Simulation summary

According to DFT (r2SCAN), In3Al2P3Sb2 [R3m] has a unit cell volume (hexagonal axes, 30 atoms) of 813.2 Å³ and a volume per atom of 27.11 Å³. According to r²SCAN+rVV10, tetragonal Tl4Ca3Cl10 [I4/mmm, No. 139] has a unit cell volume of 1025 Å³ and a number of atoms in the cell of 34. According to PET-OMat-S (machine-learned potential), TiSiO4 [Cmmm] has a unit cell volume of 112.3 Å³ and a number of atoms in the cell of 12. At the DFT-PBEsol level, monoclinic Sn2Pb3SSe4 [Cm, No. 8] shows a unit-cell volume (Z = 2) of 541.1 Å³ and a volume per atom of 27.06 Å³. According to DFT-PBEsol, triclinic K3NaAg2SbBi [P1, No. 1] has a unit-cell volume (16 atoms) of 512.3 Å³. According to HISS, tetragonal GdYBi [I4/mmm, No. 139] has a volume of the conventional unit cell (Z = 4) of 359.7 Å³ and a volume per atom of 29.97 Å³. According to r²SCAN+rVV10, rhombohedral boron arsenide [R-3m, No. 166] has a unit cell volume (hexagonal axes) of 165.2 Å³, a number of formula units Z of 6 and a volume per atom of 13.77 Å³. At the MACE-MPA-0 (machine-learned potential) level, Na2ScBiS4 [P2/m] shows a unit-cell volume (8 atoms) of 181.0 Å³. According to MACE-MPA-0 (machine-learned potential), rhombohedral Sn4S7O [R3m, No. 160] has a volume of the unit cell (hexagonal axes, 36 atoms) of 826.4 Å³. At the MACE-MPA-0 (machine-learned potential) level, cubic Ti3TlC [Pm-3m, No. 221] shows a unit cell volume (Z = 1) of 75.77 Å³. According to PET-OMat-S+D3(BJ) (machine-learned potential), C32H34N2O2S2 [P-1] has a conventional cell volume of 653.7 Å³ and a number of formula units Z of 1. According to hybrid DFT (HSE06), orthorhombic SrPb2F6 [Immm, No. 71] has a cell volume of 309.1 Å³ and a number of atoms in the cell of 18.